- PdNi₃Au₃In₃ (space group #156), neutral Au vacancy defect (Vac_Au) (next to 3 Au, 3 In and 5 Ni), 30-site supercell, all Δμ = 0 relative to the elemental phases: DFT (PBEsol) energy of formation 1.8 eV
- Cs2AuCdO (space group P-1), neutral Cd vacancy, 30-atom cell, from the pure elements: hybrid DFT (HSE06) (remark: doubtful: it includes the strain energy of another functional's geometry) energy of formation 1.3 eV
- NbCo₆Al₅ (space group #65), neutral Nb-on-Al antisite (Nb_Al) (site 3 of 3), 36-site supercell, all Δμ = 0 relative to the elemental phases: MACE-MPA-0 (machine-learned potential) energy of formation 1.0 eV
- LiTaIrAl (space group #216), neutral Ta vacancy defect (Vac_Ta), 32-site supercell, all Δμ = 0 relative to the elemental phases: r2SCAN+rVV10 energy of formation 3.2 eV
- K2YBiS4 (space group P2/m), neutral Y-on-Bi antisite, 32-atom cell, from the pure elements: vdW-DF3-opt2 energy of formation -4.6 eV
- Pb2TeS (space group R-3m), neutral S vacancy, S-rich: DFT (r2SCAN) energy of formation 2.3 eV
- Sc₂Fe₃Si₅ (space group #128), neutral Sc vacancy defect (Vac_Sc), scandium chemical potential at its upper limit: DFT (r2SCAN) energy of formation 3.4 eV
- RhP₃ (rhodium triphosphide) (space group #204), neutral P-on-Rh antisite (P_Rh), Rh-rich limit, 32-atom supercell: DFT (r2SCAN) energy of formation 5.1 eV
- TaMo3S7Te (space group P3m1), neutral Mo vacancy (site 1 of 3), 36-atom cell, from the pure elements: rVV10 energy of formation 3.3 eV
- BaSn₅Te₆ (space group #12), neutral Te vacancy defect (Vac_Te) (site 2 of 2), 36-site supercell, all Δμ = 0 relative to the elemental phases: r2SCAN+SOC (remark: doubtful: it includes the strain energy of another functional's geometry) energy of formation 1.7 eV
- Mg4Nb2O9 (space group P-3c1), neutral Mg vacancy, site 4d at 1/3 2/3 0.31, Mg-rich: DFT (r2SCAN) energy of formation 9.0 eV
- Ag₇Cu (space group #2), neutral Ag vacancy defect (Vac_Ag) (site 4 of 4), Cu-rich limit, 24-atom supercell: DFT (LDA) (remark: doubtful: it includes the strain energy of another functional's geometry) energy of formation 1.4 eV